{"formula": "C22H28MgN2O10", "sg": "P-1", "xc": "r²SCAN+rVV10", "nearest neighbours (H–O) [Å]": 0.98, "nearest neighbours (H–C) [Å]": 1.08, "nearest neighbours (C–O) [Å]": 1.26, "nearest neighbours (N–C) [Å]": 1.33, "nearest neighbours (C–C) [Å]": 1.37, "nearest neighbours (Mg–O) [Å]": 2.02}
{"formula": "Ni5PdTe12", "sg": "C2/m", "xc": "r²SCAN+rVV10", "nearest neighbours (Ni–Te) [Å]": 2.56, "nearest neighbours (Pd–Te) [Å]": 2.68}
{"formula": "Ac4Re6O19", "sg": "I23", "xc": "r2SCAN", "nearest neighbours (Re–O) [Å]": 1.99, "nearest neighbours (Ac–O) [Å]": 2.58}
{"formula": "SnNb2O6", "sg": "R3m", "xc": "r2SCAN", "nearest neighbours (Nb–O) [Å]": 1.82, "nearest neighbours (Sn–O) [Å]": 2.17}
{"formula": "CaMg2Ir", "sg": "Pnma", "xc": "r2SCAN", "nearest neighbours (Mg–Ir) [Å]": 2.72, "nearest neighbours (Ca–Ir) [Å]": 2.92}
{"formula": "Y4SbAs3", "sg": "Cmmm", "xc": "r²SCAN+rVV10", "nearest neighbours (Y–As) [Å]": 2.89, "nearest neighbours (Y–Sb) [Å]": 3.01}
{"formula": "DyPSeS3", "sg": "P-1", "xc": "r²SCAN+rVV10", "nearest neighbours (P–S) [Å]": 2.00, "nearest neighbours (P–Se) [Å]": 2.22, "nearest neighbours (Dy–S) [Å]": 2.71}